Simulation summary

Crystal; Symmetry; System; Functional; Remark; Result
CuMgP; P4/nmm; -; DFT-r2SCAN; -; "directionally averaged hole effective mass (harmonic mean) 0.197 m_0; Hill-averaged shear modulus GH 49.75 GPa; Young's modulus E in the Hill approximation 128.8 GPa; C11 194.1 GPa; C12 30.27 GPa"
ZrTi4N6; Cmcm; -; DFT-r2SCAN; -; "shear modulus μ 166 GPa; modulus of elasticity in tension 413 GPa"
In3AsSe6; P-1; -; r2SCAN+rVV10; -; energy spacing of the two uppermost valence bands 0.35 eV
TaCs2OF5; I4mm; -; DFT-PBEsol; -; ΔEf -3.09 eV per atom
GaInAg2O4; P-3m1; (11-20) surface, terminated by GaInAg2O4 over GaInAg2O4; DFT-r2SCAN; -; surface formation energy 0.79 J/m^2
BeHgTe2; I-42d; -; r2SCAN+rVV10 and r2SCAN; -; "position of the strongest Raman peak 131 cm-1; percentage of the total Raman spectral area in the strongest line 56; absolute Raman scattering efficiency of the strongest line 6500 ×10⁻⁹ per cm per sr; total Raman efficiency S_tot 12000 ×10⁻⁹ per cm per sr; average electronic dielectric constant 9.46"
melt-quenched amorphous B5C95 (3.021 g/cm3); -; -; r2SCAN+rVV10; "a learned potential made the glass; this method failed its lab check; its conductivities tend to be low"; "Allen-Feldman thermal conductivity at 100 K 0.459 W/(m K); Allen-Feldman thermal conductivity at 150 K 0.917 W/(m K); Allen-Feldman thermal conductivity at 200 K 1.40 W/(m K); Allen-Feldman thermal conductivity at 250 K 1.85 W/(m K); Allen-Feldman thermal conductivity at 400 K 2.84 W/(m K); Allen-Feldman thermal conductivity at 500 K 3.23 W/(m K)"
AlIrRuMg; F-43m; -; PET-OMat-S (machine-learned potential); without LO-TO splitting; highest Γ-point phonon frequency 342 cm-1
Si19Te8; R3c; -; r2SCAN + SOC; -; r2SCAN+SOC band gap 1.03 eV
TiSc2Mg2; I4/mmm; -; DFT-PBEsol; -; ΔEf -0.01 eV per atom
FeGeAsO; Pmc21; -; DFT-r2SCAN; elastically unstable; "elastic tensor component C44 5.0 GPa; elastic tensor component C55 -1.0 GPa; elastic tensor component C66 35.1 GPa"
Fe6Rh5Pt; P2/m; -; DFT-r2SCAN; -; ΔEf -0.22 eV per atom
SrMg2InGe; I4mm; -; DFT-r2SCAN; metallic, and in good metals electrons carry most of the heat; "electronic contribution to the thermal conductivity at room temperature (Wiedemann–Franz law) 44 W/(m K); ratio of bulk to shear moduli (K/G) 1.31; longitudinal elastic wave velocity (vl) 4.64 km s⁻¹; S-wave velocity VS 2.86 km s⁻¹; Debye velocity 3.15 km s⁻¹; θ_Debye 319 K; theoretical minimum κL 0.66 W/(m K)"
potassium barium phosphate; Pnma; p-type transport; HSE06 + SOC; The holes are so heavy that they may hop rather than move in bands, which the calculation assumes; "S at carrier concentration 1e+18 cm⁻³ and T = 900 K 860 uV/K; S at carrier concentration 1e+19 cm⁻³ and T = 900 K 661 uV/K; S at carrier concentration 1e+20 cm⁻³ and T = 900 K 463 uV/K; S at carrier concentration 1e+21 cm⁻³ and T = 900 K 264 uV/K"
ZrMn8Ca8Si7O32; Cm; -; DFT-HSE06; -; calculated band-gap energy 4.06 eV
Co9Li3O16; P1; -; DFT-HSE06; -; largest unsigned sphere-projected magnetic moment among cobalt sites 2.47 μ_B